formula	space group	method	remark	result
Hg1 O6 P1 V1	No. 14	DFT-HSE06	-	unit cell volume (Z = 4) 593.3 Å³
Cr1 Sb4 W1	No. 97	MACE-MPA-0 (machine-learned potential)	-	unit cell volume (Z = 2) 252.8 Å³
P2Te5	Fdd2	DFT-r2SCAN	doubtful: it relaxed to a cell whose proportions differ from the given one's by over 8%	unit cell volume (Z = 8) 2421 Å³
SiSn	Pmma	MACE-MPA-0 (machine-learned potential)	-	unit cell volume 108.9 Å³; number of formula units Z 2; volume per atom 27.22 Å³
Co2AsPS2	Pm	DFT-r2SCAN	-	unit cell volume (6 atoms) 84.29 Å³; volume per atom 14.05 Å³
Co5 Ge2 Ni3 Si2	No. 25	DFT-PBE	-	unit cell volume (Z = 1) 135.2 Å³
Ni1 Pd1 Rh4 Zr2	No. 65	MACE-MPA-0 (machine-learned potential)	-	unit cell volume (16 atoms) 248.0 Å³
Cd4 In1 Mn1 Rh6	No. 38	DFT-r2SCAN	-	unit cell volume (24 atoms) 385.4 Å³
Co2 Ni3 Si10	No. 71	DFT-PBEsol	-	unit cell volume 380.5 Å³; number of atoms in the cell 30; volume per atom 12.68 Å³
Ge1 O8 Si1 Sn2	No. 82	rigid-ion Morse (force field)	-	unit cell volume 251.8 Å³; number of formula units Z 2; volume per atom 10.49 Å³
Ba1 P2 Pt2	No. 123	DFT-r2SCAN	-	unit cell volume 103.0 Å³; number of atoms in the cell 5; volume per atom 20.60 Å³
Pd3 Se2 Te2	No. 8	r2SCAN+D3(BJ)	-	unit cell volume (14 atoms) 295.1 Å³
Ba3 Ga1 Zn2	No. 15	DFT-PBEsol	-	unit cell volume 782.9 Å³; number of formula units Z 4; volume per atom 32.62 Å³
O4 Ta1 Zr1	No. 14	DFT-r2SCAN	-	unit cell volume 148.1 Å³; number of atoms in the cell 12; volume per atom 12.34 Å³
Cl2 H1 K3 O6 Pt1 S2	No. 36	DFT-r2SCAN	-	unit cell volume (Z = 4) 1107 Å³
Cs1 In1 O6 Zr2	No. 123	SevenNet-l3i5 (machine-learned potential)	-	unit cell volume 148.9 Å³; number of formula units Z 1
Cr1 Mg2 Zr1	No. 11	DFT-r2SCAN	-	unit cell volume (Z = 8) 664.0 Å³
Cl1 Lu1 P1 Y1	No. 160	PET-OMAD-S (machine-learned potential)	doubtful: it relaxed to a cell whose proportions differ from the given one's by over 8%	unit cell volume (hexagonal axes, Z = 3) 255.4 Å³; volume per atom 21.28 Å³
Al1 Fe2 Zn1	No. 119	DFT-PBEsol	-	unit cell volume (8 atoms) 97.13 Å³
Cd1 Pt3	No. 221	OFR2	-	unit cell volume (Z = 1) 63.51 Å³
As3 La1 Zn3	No. 194	DFT-r2SCAN	-	unit cell volume 315.1 Å³; number of atoms in the cell 14
Mo1 Ta6 W3	No. 11	DFT-r2SCAN	-	unit cell volume 340.0 Å³; number of formula units Z 2
Nb13 Ru3	No. 38	DFT-r2SCAN	-	unit cell volume (Z = 2) 546.6 Å³; volume per atom 17.08 Å³
Ag1 Cl6 Tc1	No. 5	HSE06+D3	-	unit cell volume 357.4 Å³; number of formula units Z 2; volume per atom 22.34 Å³
InGa4NAs4	R3m	DFT-r2SCAN	-	unit cell volume (hexagonal axes) 636.0 Å³; number of atoms in the cell 30; volume per atom 21.20 Å³
K2 O3 Th1	No. 15	r2SCAN+rVV10	-	unit cell volume (48 atoms) 878.4 Å³
SrCu2O3	Pmmn	r2SCAN+D4	-	unit cell volume (Z = 2) 156.5 Å³
Br6 Cs1 Np1	No. 15	r2SCAN+rVV10	-	unit cell volume (32 atoms) 1137 Å³
Ag1 Al1	No. 187	DFT-PBEsol	-	unit cell volume 32.39 Å³; number of formula units Z 1; volume per atom 16.20 Å³
ordered MgS₀.₅Se₀.₅	No. 31	PET-OMAD-S (machine-learned potential)	-	unit cell volume (8 atoms) 194.0 Å³
zinc metasilicate	No. 155	SevenNet-0 (machine-learned potential)	-	unit cell volume (hexagonal axes, Z = 6) 274.7 Å³; volume per atom 9.155 Å³
Ag1 Au1 C2 Ir2 Lu4	No. 139	DFT-HSE06	-	unit cell volume (20 atoms) 365.2 Å³; volume per atom 18.26 Å³